We ran r2SCAN on In4Au2Sr3 (space group C2/m) and found that its energy above the hull (EAH) is 14 meV/atom, its E_coh is 3.11 eV atom⁻¹, its DOS(E_F) is 0.46 per eV per atom, its unrenormalised electronic heat capacity coefficient is 9.81 mJ/(mol K²), its density ρ is 7.35 g/cm^3 and its formation enthalpy with spin-orbit coupling is -0.695 eV atom⁻¹.
We ran r²SCAN, harmonic, at constant volume on LuBiO2 (space group R-3m) and found that its harmonic heat capacity C_V at 298 K (r2SCAN) is 86.8 J/(mol K).